formula, symmetry, method, result
SnGeO4, I-4m2, MACE-MPA-0 (machine-learned potential), unit cell volume 151.4 Å³; number of atoms in the cell 12; volume per atom 12.62 Å³
AgZnSn, F-43m, r2SCAN meta-GGA, cell volume V 255.3 Å³; number of atoms in the cell 12
zinc telluride, -, mBEEF, volume of the conventional unit cell 233.5 Å³; number of atoms in the cell 8; volume per atom 29.19 Å³
Al3Y2Si2, #12, PET-MAD-S 1.6 (machine-learned potential), volume of the conventional unit cell 267.4 Å³; number of formula units Z 2